Calculated properties

crystal & symmetry & theory & remark & result \\
\hline
Ni2CoSi & F-43m & MACE-MPA-0 (machine-learned potential) & - & second-order elastic constant C$_{11}$ 222.3 GPa; second-order elastic constant C$_{12}$ 228.4 GPa; second-order elastic constant C$_{44}$ 117.7 GPa \\
KLi2F3 & I4/mmm & PET-MAD-S 1.6 (machine-learned potential) & doubtful: the cell is unstable against strain in DFT & second-order elastic constant C$_{11}$ 66.93 GPa; second-order elastic constant C$_{12}$ 98.13 GPa; second-order elastic constant C$_{13}$ 12.11 GPa; second-order elastic constant C$_{33}$ 95.52 GPa; second-order elastic constant C$_{44}$ 19.57 GPa \\